Within r²SCAN, LaMoO<sub>4</sub>Cl in C2/m is found to have a unit cell volume (28 atoms) of 548.2 Å³. Rb<sub>3</sub>LuBrCl<sub>5</sub> in P1 was studied in r²SCAN, where its unit cell volume equals 351.8 Å³, its number of formula units Z equals 1 and its volume per atom equals 35.18 Å³. ZrGe in Cmcm was studied in GGA-PBEsol, where its unit cell volume equals 146.3 Å³ and its number of atoms in the cell equals 8. RuPtAl<sub>2</sub> in Fmm2 was studied in r²SCAN, where its unit cell volume equals 871.4 Å³ and its number of formula units Z equals 16. Within r²SCAN, CsNbCl<sub>6</sub> in R-3m is found to have a unit cell volume (hexagonal axes, 24 atoms) of 752.4 Å³ and a volume per atom of 31.35 Å³. MgTiZnGa in Pmmm was studied in GGA-PBEsol, where its unit cell volume (Z = 1) equals 62.97 Å³. Within LDA, InGaSeTe in P-3m1 is found to have a unit cell volume (8 atoms) of 232.0 Å³. Within r2SCAN+rVV10, C<sub>16</sub>H<sub>14</sub>Cu<sub>2</sub>I<sub>2</sub>S<sub>2</sub> in P-1 is found to have a unit cell volume (Z = 2) of 900.0 Å³. Within rVV10, CrSeBr in Pmmn is found to have a unit cell volume (Z = 2) of 145.0 Å³. Within GFN1-xTB (tight binding), W<sub>3</sub>SeS<sub>5</sub> in Cm (remark: doubtful: it relaxed to a cell whose proportions differ from the given one's by over 8%) is found to have a unit cell volume (18 atoms) of 309.7 Å³ and a volume per atom of 17.21 Å³. MgZnO<sub>2</sub> in P4/mmm was studied in MACE-MPA-0 (machine-learned potential), where its unit cell volume equals 39.77 Å³ and its number of formula units Z equals 1. Cs2Rb2KCuSb2 in R-3m was studied in r²SCAN, where its unit cell volume (hexagonal axes) equals 989.2 Å³ and its number of formula units Z equals 3. CaIr<sub>2</sub>SiGe in I4mm was studied in N12, where its unit cell volume equals 167.8 Å³ and its number of atoms in the cell equals 10. Within HSE, AuAlS<sub>2</sub> in R-3m is found to have a unit cell volume (hexagonal axes, 12 atoms) of 232.8 Å³. Within r2SCAN+rVV10, tetragonal PbCdI4 in I4_1/a is found to have a unit cell volume of 932.6 Å³ and a number of atoms in the cell of 24. Cs<sub>2</sub>RbRhO<sub>6</sub> in Fm-3m was studied in r²SCAN, where its unit cell volume (Z = 4) equals 766.3 Å³.